Computed values

| formula | symmetry | theory | result |
|---|---|---|---|
| ZrTaV2Ge2 | No. 99 | PET-OMat-S (machine-learned potential) | volume of the conventional unit cell 97.08 Å³; number of formula units Z 1 |
| MgScPdZn | No. 44 | DFT (PBEsol) | cell volume V 134.8 Å³; number of atoms in the cell 8 |